DFT results

At the rev-vdW-DF2 level, WPt2 [Immm] (at 4 GPa) shows a lowest optical phonon at the zone centre (negative if imaginary) of 112.1 cm⁻¹.

According to r²SCAN+rVV10, a Zn(0001)/LiTaO3(11−20) (lithium niobate type) stack has a spacing of 2.39 Å.